Computed values

At the r²SCAN level, intermetallic Ba2Cd3In in Cm shows a resistivity times mean free path along worst axis of 40.5 ×10⁻¹⁶ Ω m².

According to r²SCAN, intermetallic La5IrAu2 in Pbam has a resistivity times mean free path along worst axis of 31.9 ×10⁻¹⁶ Ω m².

At the r²SCAN level, BaCoSn3 in I4mm shows a resistivity times mean free path along worst axis of 43.4 ×10⁻¹⁶ Ω m².

At the r²SCAN level, calcium gallium aluminum germanide (Ca3GaAlGe2) in Imm2 shows a resistivity times mean free path along worst axis of 242 ×10⁻¹⁶ Ω m².

According to r²SCAN, Sc8CTe4S3 in R-3m has a resistivity times mean free path along worst axis of 90.4 ×10⁻¹⁶ Ω m².

According to r²SCAN, titanium rhodium zinc silicide (TiRh4Zn2Si) in P4/mmm has a resistivity times mean free path along worst axis of 23.6 ×10⁻¹⁶ Ω m².

According to r²SCAN, intermetallic CaLaNi2Ga4 in Amm2 has a resistivity times mean free path along worst axis of 20.0 ×10⁻¹⁶ Ω m².

At the r2SCAN+rVV10 level, PtBi4 in C2/c shows a resistivity times mean free path along worst axis of 36.3 ×10⁻¹⁶ Ω m².

According to r²SCAN, intermetallic HfPd9Zn2 in P4/mmm has a resistivity times mean free path along worst axis of 16.1 ×10⁻¹⁶ Ω m².

At the r²SCAN level, strontium iridium platinum arsenide (Sr2Ir3PtAs4) in P-4m2 shows a resistivity times mean free path along worst axis of 62.1 ×10⁻¹⁶ Ω m².

At the r²SCAN level, intermetallic MgTaPd2 in P4/mmm shows a resistivity times mean free path along worst axis of 12.2 ×10⁻¹⁶ Ω m².

At the r²SCAN level, scandium hafnium nitride (Sc3Hf2N4) in C2/m shows a resistivity times mean free path along worst axis of 30.6 ×10⁻¹⁶ Ω m².

According to r²SCAN, iridium niobium silicide (Ir2NbSi) in Cmcm has a resistivity times mean free path along worst axis of 22.0 ×10⁻¹⁶ Ω m².

According to r²SCAN, calcium gold antimonide (CaAu6Sb2) in C2/m has a resistivity times mean free path along worst axis of 26.9 ×10⁻¹⁶ Ω m².

At the r2SCAN+rVV10 level, intermetallic Ca3Zn2Bi4 in C2/m shows a resistivity times mean free path along worst axis of 93.7 ×10⁻¹⁶ Ω m².

At the r²SCAN level, intermetallic Pd4Pt5Al4 in I4/m shows a resistivity times mean free path along worst axis of 18.7 ×10⁻¹⁶ Ω m².